Calculated properties

UBa2Na2O2S4 (No. 2) (calculated at 300 K) was studied in r2SCAN, where its lattice thermal conductivity (a) equals 0.99 W/(m K), its lattice thermal conductivity (b) equals 0.84 W/(m K) and its lattice thermal conductivity (c) equals 0.95 W/(m K).

Co16TiY2 (No. 160) was studied in r2SCAN, where its nearest neighbours (Ti–Co) equals 2.36 Å, its nearest neighbours (Co–Co) equals 2.37 Å and its nearest neighbours (Y–Co) equals 2.95 Å.

Cu2AsTeSe2 (No. 36) was studied in r2SCAN, where its unscreened plasma energy of free electrons equals 2.25 eV, its least unscreened plasma energy over polarisations equals 1.91 eV, its lowest plasmon equals 17.19 eV, its sunlight absorbed by an opaque piece equals 62 %, its daylight through a 10 nm film equals 34 % and its width of hyperbolic range equals 0.00 eV.

monolayer Cu2WS4 stacked on monolayer HfSe3 was studied in r2SCAN+rVV10, where its binding energy equals 13.31 meV/Å², its spacing equals 3.369 Å and its interface dipole equals 0.038 eV.

InLa2Si (No. 38) was studied in r2SCAN, where its shear modulus equals 33.2 GPa, its Young's modulus equals 83.2 GPa, its Poisson ratio equals 0.25, its density equals 5.97 g/cm³, its hydrostatic bulk modulus equals 54.5 GPa and its universal anisotropy index equals 0.36.

Within r2SCAN, the 119Sn Mössbauer spectrum of BaLaMg2Sn2 (P-3m1) is found to have an isomer shift against CaSnO3 or SnO2 (Sn) of 1.80 mm/s, a quadrupole splitting (Sn) of -0.02 mm/s, a field gradient Vzz (Sn) of 0.27 ×10²¹ V/m² and a field gradient's asymmetry (Sn) of 0.00.

Within PET-OMat-S (machine-learned potential), Hf5TiFe4Ni2 (I4/mmm) is found to have a shear modulus (Hill average) of 56.50 GPa, a Young's modulus (Hill average) of 151.0 GPa, a highest zone-centre vibration of the computed cell of 240.0 cm⁻¹, an energy of mixing from Hf3Fe2Ni and Ti3Fe2Ni in the P4/mmm structure of 9.915 meV/atom, a Poisson's ratio (Hill average) of 0.336 and a longitudinal speed of sound in a polycrystal of 4.430 km/s.

Within r2SCAN+rVV10, La2InTe (Pmmm) is found to have an interband ε2 (0.5 eV) of 37, an interband ε2 (0.75 eV) of 29, an interband ε2 (1 eV) of 18, an interband ε2 (1.25 eV) of 12, an interband ε2 (1.5 eV) of 11 and an interband ε2 (2 eV) of 9.2.